Computed values

Compound, Space group, Functional, Result
Al2GaBN4, "P2/m, monoclinic", r2SCAN meta-GGA, unit cell volume 65.52 Å³; number of formula units Z 1
SnSeCNF, "Pnma, orthorhombic", r2SCAN+rVV10, unit cell volume (Z = 4) 408.1 Å³
RhYGe, "Pnma, orthorhombic", r2SCAN meta-GGA, unit cell volume 224.4 Å³; number of atoms in the cell 12; volume per atom 18.70 Å³
SrBa3AsSbBr2, "Pm, monoclinic", PET-MAD-S 1.6 (machine-learned potential), unit cell volume 315.2 Å³; number of formula units Z 1
MgCaSbH, "P-6m2, hexagonal", DFT (PBEsol), unit cell volume 80.42 Å³; number of atoms in the cell 4
GaN, "P42/mnm, tetragonal", HSE06 hybrid DFT, unit cell volume 95.12 Å³; number of formula units Z 4
Ni6Co2FeMn, "Pm, monoclinic", r2SCAN meta-GGA, unit cell volume 109.9 Å³; number of formula units Z 1
GaIn2Sr4, "R-3m, rhombohedral", r2SCAN+D4, "unit cell volume (hexagonal axes, 21 atoms) 769.2 Å³"
Al2MgS4, "I-4, tetragonal", r2SCAN+rVV10, unit cell volume 305.2 Å³; number of atoms in the cell 14
LuZr3N4, Pm-3m, DFT (PBEsol), unit cell volume (Z = 1) 96.27 Å³
BeGeAsP, Cc, r2SCAN+rVV10, unit cell volume 294.9 Å³; number of formula units Z 4
WNb2HfO10, "P4mm, tetragonal", r2SCAN meta-GGA, unit cell volume 201.5 Å³; number of formula units Z 1; volume per atom 14.40 Å³
ZnCdSi2P4, "I-4, tetragonal", DFT (PBEsol), unit cell volume 316.6 Å³; number of formula units Z 2; volume per atom 19.79 Å³
AgNb2, "I4/mmm, tetragonal", AM05, unit cell volume 103.8 Å³; number of atoms in the cell 6
Cu3Ni2, "P-3m1, trigonal", MACE-MPA-0 (machine-learned potential), unit cell volume (Z = 1) 65.41 Å³
ZnMg2As2, "P3m1, trigonal", r2SCAN+rVV10, unit cell volume (Z = 1) 99.10 Å³